Ni2As (space group Cmc2_1) by r²SCAN => ħω_p (intraband, unscreened) 2.95 eV, lowest unscreened intraband plasma energy over electric-field directions 2.81 eV, lowest plasmon energy ħω_pl 20.22 eV, localized surface plasmon resonance quality factor −ε_1/ε_2 at 633 nm 0.18, α_s (opaque sample) 41 %, T_lum (film thickness 10 nm) 23 %
TaHf2Se4Te2 (space group P3m1), under uniaxial strain of +1% in the [1-100] direction by r²SCAN+D3(BJ) => atomic volume 26.0 Å³/atom
Sc3Se2S2 (space group R-3m), spin-orbit: if heavy by r²SCAN => electrical resistivity due to phonon scattering at 300 K along the least resistive direction 66.75 uOhm cm, resistivity anisotropy ρ_max/ρ_min 19.77, electrical resistivity due to phonon scattering at 77 K in the Ziman approximation, using r2SCAN with any correction for spin-orbit interaction 13.32 uOhm cm, temperature coefficient of the phonon-limited resistivity at 300 K (r2SCAN, with any spin-orbit correction) 0.371 % per K, electron transport relaxation time τ_tr at 300 K (Drude model, r2SCAN, incl. any SOC correction) 7.8 fs, unscreened plasma frequency (r2SCAN, spin-orbit corrected where applicable) 2.53 eV
brownmillerite Sr2In2O5 (space group Ima2), -1.6% uniaxial strain along [100] by PBEsol (remark: doubtful) => static dielectric constant 13.4
DyCe3K4S8 (space group R-3m) by r²SCAN+rVV10 => ΔE_f -2.15 eV per atom
PuLiRbO3 (space group P2_1/m) by r²SCAN => ΔE_f -2.62 eV per atom
Ag2BeGeS4 (space group I-4), Ge on S's site by r²SCAN with HSE06 band edges => E_ZPL (hole capture, initial charge -1) 1.68 eV, reorganization energy for hole capture by the q = -1 defect 0.19 eV, ⟨ħω⟩ (h⁺ capture, initial q = -1) 36 meV, lower limit on the Huang–Rhys factor for hole capture by a center of charge -1 5.3, ΔE_b (classical, nonradiative hole capture, q = -1) 2.92 eV, emission peak energy for radiative hole capture in charge state -1 1.49 eV
Rh(100) [Fm-3m] grown on AgTcO4(001) [I4_1/a] by r²SCAN+rVV10 (remark: this method failed a lab check: work of separation) => ideal work of separation (W_sep) 1.58 J/m²
CrFeO4F (space group C2/c) by HSE06 => largest sphere-integrated Fe moment magnitude 4.04 μB
CuMg2InS4 (space group I-42m) by r²SCAN => specific heat c_v at 298 K 0.503 kJ/(kg K)
CoFe7 (space group Im-3m) by r²SCAN => lowest optical phonon frequency at Γ (imaginary shown as negative) 164.7 cm^-1
film of Li2CeN2(0001) [P-3m1] on InSe(0001) [R3m] by r²SCAN+rVV10 with HSE06 band edges => valence band step from InSe to Li2CeN2 0.898 eV, conduction band step from InSe to Li2CeN2 2.45 eV
EuH4P2O8 (space group P1) by r²SCAN+rVV10 shifted to the HSE06 gap => static refractive index n(0) 1.60, electronic contribution to the dielectric constant 2.55, n at 589 nm 1.61, optical birefringence (λ → ∞) 0.045, birefringence at 589 nm 0.046, Abbe number 55
ZrHfO4 (space group Pc), F–O complex (F_O–O_i), atomically ordered alloy by PBE0 (remark: the host may rearrange around F_O–O_i(-3)) => binding energy E_b (energy released on pairing) for F_O^{-} + O_i^{2-} ⇌ (F_O–O_i)^{3-} 1.10 eV
TiHf4S6Se4 (space group P3m1), under uniaxial strain of +0.5% in the [1-100] direction by rVV10 => strain energy 0.126 meV per atom, uniaxial stress (tension positive) 0.547 GPa
NbO2 (space group P21/c), O vacancy, site 4e at 0.12 0.73 0.4 by DD-RSH-CAM (remark: further charges may be stable) => (0/+) donor level above the valence band 0.63 eV, (0/+) donor level below the conduction band 0.50 eV
Ga5AlCo4Ir2 (space group I4/mmm) by PBEsol+DMFT => largest long-lived d-shell local moment in the paramagnetic state 0.261 μB, instantaneous d-shell moment (maximum over sites) 1.363 μB, mass enhancement m*/m 1.517
In2MnF8 (space group C2/m) by r²SCAN+U => 1D u_rms(Mn) at 298 K 0.092 Å, 1D u_rms(In) at 298 K 0.085 Å, 1D u_rms(F) at 298 K 0.127 Å
Ti2Zr6Pb16Ba9O25Se2S14 (space group Fmm2) by Meep, on r²SCAN with the gap of HSE06 => wire-grid extinction ratio (ER) at λ = 365 nm 43.3 dB, TM transmittance of the wire-grid polarizer at 365 nm 61 %
Ta3Ru5B2 (space group P4/mbm), holes by HSE06 with spin–orbit coupling => Seebeck coefficient (1e+18 cm⁻³ doping, 300 K) -6 uV/K, Seebeck coefficient (1e+19 cm⁻³ doping, 300 K) -6 uV/K, Seebeck coefficient (1e+20 cm⁻³ doping, 300 K) -6 uV/K, Seebeck coefficient (1e+21 cm⁻³ doping, 300 K) -7 uV/K
LaScB2O6 (space group R-3), negative charge carriers (e⁻) by r²SCAN with spin–orbit coupling (remark: The electrons are so heavy that they may hop rather than move in bands, which the calculation assumes) => Seebeck coefficient (1e+18 cm⁻³ doping, 600 K) -885 uV/K, Seebeck coefficient (1e+19 cm⁻³ doping, 600 K) -687 uV/K, Seebeck coefficient (1e+20 cm⁻³ doping, 600 K) -488 uV/K, Seebeck coefficient (1e+21 cm⁻³ doping, 600 K) -290 uV/K
ferroelectric orthorhombic HfO2, La–Sc complex (La_Hf–Sc_Hf) by HSE06 (remark: the host may rearrange around La_Hf–Sc_Hf(0)) => binding energy E_b (energy released on pairing) for La_Hf^{0} + Sc_Hf^{0} ⇌ (La_Hf–Sc_Hf)^{0} 1.07 eV
NbInMg2N4 (space group Pmn2_1) by r²SCAN => 5s orbital population per In atom (occupied states) 0.8, occupied In 5s band centre relative to the VBM -6.06 eV, 5p orbital population per In atom (occupied states) 1.2, occupied In 5p band centre relative to the VBM -3.56 eV, 4d orbital population per Nb atom (occupied states) 3.2, occupied Nb 4d band centre relative to the VBM -2.72 eV
ZrBi2BaO6 (space group R-3), at 1.5 GPa by PBEsol => lowest optical phonon frequency at Γ (imaginary shown as negative) 56.24 cm^-1, relative permittivity ε_r (electronic contribution, averaged over directions) 5.257, zero-frequency electronic refractive index (directional average) 2.293, optical anisotropy Δn (n_e − n_o) -0.057